Calculated properties

Calculations on Si on the Se site in Ga₂SiSe (I4̄2d) with r2SCAN with HSE06 band edges yield a unpaired electrons (charge -1) of 1 and a unpaired electrons (charge -2) of 0.00. Calculations on V on Sr's site in BaSr3F8 (Pm-3m) with r2SCAN with HSE06 band edges yield a unpaired electrons (charge +3) of 0.00, a unpaired electrons (charge +2) of 1, a unpaired electrons (charge +1) of 2, a unpaired electrons (charge 0) of 3 and a unpaired electrons (charge -1) of 4. Calculations on interstitial Cd in CdZnTe2 (Cm) with r2SCAN+rVV10 with HSE06 band edges yield a unpaired electrons (charge +2) of 0.00, a unpaired electrons (charge +1) of 1 and a unpaired electrons (charge 0) of 0.00. With r2SCAN+rVV10 with HSE06 band edges, we obtain for P vacancy in Sr2ZnP2 (Ibam) (remark: further charges may be stable) a unpaired electrons (charge +2) of 1 and a unpaired electrons (charge +1) of 0.00. Calculations on a missing Au atom in KAuI₄O₁₂ (C2) with r2SCAN with HSE06 band edges (remark: further charges may be stable) yield a unpaired electrons (charge +3) of 0.00, a unpaired electrons (charge +1) of 2, a unpaired electrons (charge -1) of 0.00 and a unpaired electrons (charge -3) of 0.00. With r2SCAN+rVV10 with HSE06 band edges, we obtain for V on Zn's site in HgZn2Se3 (Cc) (site 4a at 0.0 0.42 0.0) (remark: further charges may be stable) a unpaired electrons (charge +1) of 2 and a unpaired electrons (charge 0) of 3. Calculations on O incorporated on the P sublattice in ordered Ga₀.₅Al₀.₅P (P4̄m2) with r2SCAN with HSE06 band edges yield a unpaired electrons (charge +1) of 0.00, a unpaired electrons (charge 0) of 1 and a unpaired electrons (charge -1) of 0.00. With r2SCAN with HSE06 band edges, we obtain for vanadium incorporated on the Ga sublattice in ordered GaAs₀.₇₅P₀.₂₅ (P4̄3m) a unpaired electrons (charge 0) of 2 and a unpaired electrons (charge -1) of 3. With r2SCAN with HSE06 band edges, we obtain for a missing Ti atom in orthorhombic TiCaO₃ (Pnma) (remark: By its imaginary polar vibration the perfect crystal would distort at 0 K, and these numbers are for the undistorted form) a unpaired electrons (charge +2) of 0.00, a unpaired electrons (charge +1) of 1, a unpaired electrons (charge 0) of 0.00 and a unpaired electrons (charge -4) of 0.00. With r2SCAN with HSE06 band edges, we obtain for C on O's site in delafossite LaCuO2 (R-3m) a unpaired electrons (charge +4) of 0.00, a unpaired electrons (charge +3) of 1, a unpaired electrons (charge +2) of 0.00, a unpaired electrons (charge 0) of 2, a unpaired electrons (charge -1) of 1 and a unpaired electrons (charge -2) of 0.00. With r2SCAN with HSE06 band edges, we obtain for a missing In atom in silver zinc indium sulfide (AgZn₂InS₄) (I4̄2m) (remark: further charges may be stable) a unpaired electrons (charge +2) of 1, a unpaired electrons (charge +1) of 0.00, a unpaired electrons (charge 0) of 1, a unpaired electrons (charge -1) of 2, a unpaired electrons (charge -2) of 1 and a unpaired electrons (charge -3) of 0.00. With r2SCAN+rVV10 with HSE06 band edges, we obtain for a native Rb interstitial in rubidium palladium selenide (Rb₂Pd₃Se₄) (Fddd) (remark: further charges may be stable) a unpaired electrons (charge +1) of 0.00 and a unpaired electrons (charge 0) of 1. With r2SCAN+rVV10 with HSE06 band edges, we obtain for Sb incorporated on the Se sublattice in Sr₂Ge₂Se₅ (P2₁/c) (Wyckoff position 4e at (0.1, 0.09, 0.94)) a unpaired electrons (charge +1) of 0.00, a unpaired electrons (charge 0) of 1 and a unpaired electrons (charge -1) of 0.00. With r2SCAN with HSE06 band edges, we obtain for Sb incorporated on the Ga sublattice in zinc-blende GaAs (F4̄3m) a unpaired electrons (charge +2) of 0.00, a unpaired electrons (charge +1) of 1 and a unpaired electrons (charge 0) of 0.00. With r2SCAN with HSE06 band edges, we obtain for Li on Mg's site in MgScGaO4 (Imma) (remark: further charges may be stable) a unpaired electrons (charge 0) of 1 and a unpaired electrons (charge -1) of 0.00. With r2SCAN with HSE06 band edges, we obtain for a native O interstitial in strontium gallium oxide (Sr₃Ga₂O₆) (I4/mmm) (remark: further charges may be stable) a unpaired electrons (charge 0) of 0.00, a unpaired electrons (charge -1) of 1 and a unpaired electrons (charge -2) of 0.00. With r2SCAN with HSE06 band edges, we obtain for Ta incorporated on the Ge sublattice in zinc-blende Ge₀.₅Si₀.₅ (F4̄3m) a unpaired electrons (charge +1) of 0.00, a unpaired electrons (charge 0) of 1 and a unpaired electrons (charge -1) of 2. With r2SCAN with HSE06 band edges, we obtain for Lu on Ge's site in Lu2Ge2O7 (P-1) (site 2i at 0.23 0.94 0.35) a unpaired electrons (charge +2) of 1, a unpaired electrons (charge +1) of 0.00, a unpaired electrons (charge 0) of 1 and a unpaired electrons (charge -1) of 0.00. Calculations on Mg on the Ag site in silver magnesium gallium sulfide (AgMg₂GaS₄) (I4̄2m) with r2SCAN with HSE06 band edges (remark: further charges may be stable) yield a unpaired electrons (charge +1) of 0.00 and a unpaired electrons (charge 0) of 1. Calculations on Mn incorporated on the Al sublattice in aluminum selenide (Al₂Se₃) (Cc) (4a position with (x, y, z) = (0.03, 0.25, 0.5)) with r2SCAN+rVV10 with HSE06 band edges yield a unpaired electrons (charge 0) of 4 and a unpaired electrons (charge -1) of 5. With r2SCAN with HSE06 band edges, we obtain for O incorporated on the As sublattice in vanadium ruthenium arsenide (VRuAs) (F4̄3m) a unpaired electrons (charge +1) of 0.00, a unpaired electrons (charge 0) of 1 and a unpaired electrons (charge -1) of 0.00. Calculations on Cu on the Sr site in CuSr₂O₂Br (R3̄m) with r2SCAN with HSE06 band edges yield a unpaired electrons (charge 0) of 1 and a unpaired electrons (charge -1) of 0.00. Calculations on O on S's site in KPt2S3 (R-3m) with r2SCAN with HSE06 band edges yield a unpaired electrons (charge 0) of 0.00 and a unpaired electrons (charge -1) of 1. With r2SCAN with HSE06 band edges, we obtain for Mg incorporated on the Sc sublattice in yttrium scandium oxide (YScO₃) (Ibca) (Wyckoff position 8b at (0.25, 0.25, 0.25)) a unpaired electrons (charge +1) of 0.00, a unpaired electrons (charge 0) of 1 and a unpaired electrons (charge -1) of 0.00. With r2SCAN with HSE06 band edges, we obtain for C incorporated on the O sublattice in YOF (Pnma) a unpaired electrons (charge +4) of 0.00, a unpaired electrons (charge +1) of 1, a unpaired electrons (charge 0) of 0.00, a unpaired electrons (charge -1) of 1 and a unpaired electrons (charge -2) of 0.00. With r2SCAN with HSE06 band edges, we obtain for a missing Zr atom in zinc zirconium niobium oxide (ZnZrNb₂O₈) (P2) (remark: further charges may be stable) a unpaired electrons (charge +2) of 0.00, a unpaired electrons (charge 0) of 2 and a unpaired electrons (charge -4) of 0.00. With r2SCAN with HSE06 band edges, we obtain for a native Ba interstitial in barium titanium oxide (BaTi₅O₁₁) (P2₁/c) a unpaired electrons (charge +2) of 0.00 and a unpaired electrons (charge +1) of 1. Calculations on Mg incorporated on the In sublattice in indium molybdenum oxide (In₆MoO₁₂) (R3̄) with r2SCAN with HSE06 band edges yield a unpaired electrons (charge +1) of 0.00, a unpaired electrons (charge 0) of 1 and a unpaired electrons (charge -1) of 0.00. With r2SCAN with HSE06 band edges, we obtain for a missing Sc atom in nickel scandium oxide (Ni₂Sc₂O₇) (Fd3̄m) a unpaired electrons (charge +3) of 6, a unpaired electrons (charge +2) of 5, a unpaired electrons (charge +1) of 4, a unpaired electrons (charge 0) of 3, a unpaired electrons (charge -1) of 2 and a unpaired electrons (charge -2) of 1. With r2SCAN with HSE06 band edges, we obtain for a native Y interstitial in lanthanum yttrium oxide (La₃YO₆) (R3̄) (remark: further charges may be stable) a unpaired electrons (charge +3) of 0.00, a unpaired electrons (charge +2) of 1 and a unpaired electrons (charge +1) of 2. Calculations on O vacancy in C12H16CaK2N12O16 (C2/m) (site 4h at 0 0.39 0.5) with r2SCAN+rVV10 with HSE06 band edges (remark: further charges may be stable) yield a unpaired electrons (charge +2) of 0.00, a unpaired electrons (charge +1) of 1, a unpaired electrons (charge 0) of 0.00 and a unpaired electrons (charge -1) of 1. Calculations on a missing S atom in AgLaOS (P4/nmm) with r2SCAN with HSE06 band edges (remark: further charges may be stable; The perfect crystal gains by a distortion that a defect or a carrier set off in another calculation, so it is probably unstable at 0 K, and these numbers are for the undistorted form) yield a unpaired electrons (charge +2) of 0.00, a unpaired electrons (charge +1) of 1 and a unpaired electrons (charge 0) of 0.00.